According to r²SCAN, tetragonal Al4CoFe2 [I4/mmm] has a calculated density of 5.54 g/cm³, a ΔE vs. competing phases of 44 meV atom⁻¹, a cohesive energy per atom of 4.35 eV/atom and a density of states at the Fermi level of 0.39 per eV per atom.